Computed values

crystal & space group & method & cell volume [Å³] & number of atoms in the cell \\
\hline
monoclinic TaNb$_{2}$Ru$_{6}$Pt$_{3}$ & C2/m & PBEsol & 348.7 & 24 \\